[HSE06 hybrid DFT] MgMn4S3Se2 (space group R3m) (remark: not the ground state): volume of the conventional unit cell (hexagonal axes) = 726.2 Å³, number of atoms in the cell = 30